Task: estimate the HSE result for tetragonal Sc3Co2Pd [P4/mmm].
Answer: D(E) averaged from about 0.4 eV below to about 0.4 eV above E_F 0.349 states/eV per atom, spin polarisation in the vicinity of the Fermi level 36.62 % and maximum spin magnetic moment on a single atom 1.552 μB

Experimentally, Xe (fcc, Fm-3m) has a band gap of 9.3 eV.
Q: What does HSE06+D3 give for Xe [P63/mmc]?
A: The computed lowest direct bandgap is 7.382 eV and the directionally averaged hole effective mass (harmonic mean) is 2.174 mₑ.

Task: estimate the r²SCAN result for orthorhombic SrCaSnN [Cmcm].
Answer: ρ × λ (worst axis) 719 ×10⁻¹⁶ Ω m²

Q: What does GGA-PBEsol give for monoclinic Mn13Co2 [C2/m] (under 2.5 GPa) (remark: doubtful)?
A: The length of lattice vector a is 10.39 angstrom, the cell parameter along the b axis is 3.446 angstrom, the unit cell dimension c is 8.840 angstrom, the D_calc is 8.905 g/cm3, the average nearest-neighbour interatomic distance is 2.406 angstrom and the minimum first-shell distance around Co is 2.412 angstrom.

Q: What does r²SCAN give for the (001) orthorhombic CuSe surface [Cmcm] (Se termination above Cu)?
A: The workfunction is 5.8 eV.

Q: What does HSE give for the (11-22) trigonal SrPdWO6 surface [P312] (half a plane of O termination above O, half a plane of O and SrPdW, from the bulk band edges)?
A: The surface ionization energy is 8.1 eV.

Task: estimate the r²SCAN with HSE06 band edges result for Ge-site Al in rhombohedral CaGe(BO3)2 [R-3] (remark: further charges may be stable).
Answer: (0/-) charge transition level above the VBM 1.71 eV and (0/-) charge transition level below the CBM 4.99 eV

Q: What does r²SCAN+rVV10 give for orthorhombic Ba2LaAlS5 [Cmc2_1]?
A: The magnitude of e²qQ/h at the Al site is 7.53 MHz and the highest-frequency Al NQR line is 2.21 MHz.